Computed values

Q: What does LDA give for triclinic C4H5N3O2 (P1)?
A: The theoretical band gap E_g is 2.30 eV.

Q: What does PBEsol give for YCuGe (P-6m2)?
A: The cell volume per atom is 18.5 A^3/atom.